Calculated properties

As₂Ga₂O₇Rb₂ (P3̄m1) was studied in r2SCAN, where its hole effective mass in the ab plane equals 9.2 mₑ and its hole effective mass along [001] equals 5.3 mₑ.

neptunocene (C₁₆H₁₆Np) was studied in r2SCAN+rVV10, where its mh* along b equals 3.3 mₑ, its mh at 13° to [001] equals 4.0 mₑ and its hole effective mass at 13 degrees from the direction perpendicular to the bc plane equals 9.9 mₑ.

Within r2SCAN, the sodium barium protactinium oxide NaBa₃PaO₆ (R3̄c) is found to have a hole effective mass in the ab plane of 5.3 mₑ and a hole effective mass along [001] of 8.6 mₑ.

NiFeCrO4 (P4122) was studied in r2SCAN+U, where its hole effective mass in the ab plane equals 6.5 mₑ and its hole effective mass along [001] equals 14 mₑ.